Formula	Symmetry	Method	Result
tetragonal AlScZr2	I4/mmm	r2SCAN meta-GGA	E above hull 44 meV atom⁻¹; cohesive energy 5.01 eV atom⁻¹; DOS at EF 0.84 per eV per atom; γ_band 7.92 mJ/(mol K²); ρ 4.99 g/cc
orthorhombic AlMoSi	Fdd2	r2SCAN meta-GGA	E above hull 29 meV atom⁻¹; cohesive energy 5.02 eV atom⁻¹; DOS at EF 0.54 per eV per atom; γ_band 3.78 mJ/(mol K²); ρ 5.89 g/cc
orthorhombic Mg4Sn3	Immm	r2SCAN meta-GGA	E above hull 138 meV atom⁻¹; cohesive energy 2.46 eV atom⁻¹; DOS at EF 0.35 per eV per atom; γ_band 5.81 mJ/(mol K²); ρ 4.62 g/cc; ΔHf (incl. SOC) -0.085 eV atom⁻¹
tetragonal AgAu4Ba2Sn3	P-4m2	r2SCAN meta-GGA	E above hull 4 meV atom⁻¹; cohesive energy 3.64 eV atom⁻¹; DOS at EF 0.39 per eV per atom; γ_band 9.3 mJ/(mol K²); ρ 9.82 g/cc; ΔHf (incl. SOC) -0.605 eV atom⁻¹